DFT results

| Compound | Space group | Method | Remark | Result |
|---|---|---|---|---|
| NiBa4P2 | I-42d, #122 | DFT-r2SCAN | - | unit-cell volume 920.9 Å³; number of formula units Z 4 |
| WKCsF6 | P4/nmm, #129 | DFT (LDA) | - | unit-cell volume 295.8 Å³; number of atoms in the cell 18 |
| YLiTe2 | P-3m1, #164 | DFT-r2SCAN | - | unit-cell volume (16 atoms) 464.2 Å³ |
| Ga2Sr3O6 | R-3, #148 | DFT-r2SCAN | - | unit-cell volume (hexagonal axes) 1608 Å³; number of formula units Z 9 |
| ZnAl2 | Cmcm | optB86b-vdW | - | unit-cell volume (24 atoms) 386.4 Å³; volume per atom 16.10 Å³ |
| Ga2Ni2LaMg | P-3m1, #164 | vdW-DF3-opt2 | - | unit-cell volume (Z = 1) 106.4 Å³ |
| ZrLi2O3 | Cmmm, #65 | TPSS | - | unit-cell volume 129.8 Å³; number of atoms in the cell 12 |
| BP | P-6m2, #187 | DFT (LDA) | - | unit-cell volume (4 atoms) 61.78 Å³ |
| β-Co | - | DFT-PBEsol | doubtful | unit-cell volume (4 atoms) 39.96 Å³ |
| InPt2Sb | Pmma, #51 | DFT-r2SCAN | - | unit-cell volume 163.3 Å³; number of atoms in the cell 8; volume per atom 20.41 Å³ |
| Pr2FeCoSi6 | Amm2 | DFT-r2SCAN | - | unit-cell volume (20 atoms) 330.0 Å³ |
| PtK2Te2 | Immm, #71 | DFT-r2SCAN | - | unit-cell volume 326.1 Å³; number of atoms in the cell 10; volume per atom 32.61 Å³ |
| Al2In2NSb3 | P-4m2, #115 | GAM | - | unit-cell volume (8 atoms) 227.4 Å³; volume per atom 28.42 Å³ |
| NiTi | P4/nmm, #129 | DFT-PBEsol | - | unit-cell volume (4 atoms) 52.57 Å³; volume per atom 13.14 Å³ |
| H2SO4 | C2/c, #15 | r2SCAN+rVV10 | - | unit-cell volume (28 atoms) 290.4 Å³; volume per atom 10.37 Å³ |
| EuS2 | Immm, #71 | DFT-PBEsol | - | unit-cell volume 272.7 Å³; number of formula units Z 4 |
| Nb2Ta2O5F10 | Imm2, #44 | r2SCAN+rVV10 | - | unit-cell volume (38 atoms) 540.4 Å³; volume per atom 14.22 Å³ |
| CrMo4V8 | C2/m, #12 | DFT-r2SCAN | - | unit-cell volume 357.8 Å³; number of atoms in the cell 26 |
| TiHf4S6Se4 | P3m1, #156 | HSE06+D3(BJ) | - | unit-cell volume 323.6 Å³; number of atoms in the cell 15 |
| InPt2Y2 | Immm, #71 | SCAN+rVV10 | - | unit-cell volume (Z = 2) 213.7 Å³ |
| NbLaBa2O6 | C2/m, #12 | DFT-PBEsol | - | unit-cell volume (20 atoms) 316.3 Å³ |
| α-LiAlH4 | P21/c | r2SCANh | - | unit-cell volume (Z = 4) 269.0 Å³; volume per atom 11.21 Å³ |
| MoRbNS2 | Cmcm, #63 | r2SCAN+rVV10 | - | unit-cell volume (Z = 4) 496.2 Å³; volume per atom 24.81 Å³ |
| Pd8NiMo2 | C2/m, #12 | DFT-r2SCAN | - | unit-cell volume (Z = 2) 322.1 Å³; volume per atom 14.64 Å³ |